{"formula": "AlHfTi6", "sg": "P-6m2", "case": "(0001)-plane biaxial strain: +0.5%", "xc": "DFT-r2SCAN", "cell parameter a [angstrom]": 5.939, "c lattice constant [angstrom]": 4.668, "calculated density [g/cm^3]": 5.737, "average nearest-neighbour interatomic distance [angstrom]": 2.892, "min. Al–1NN distance [angstrom]": 2.885, "distance from aluminum to the furthest atom in its first coordination sphere [angstrom]": 2.970}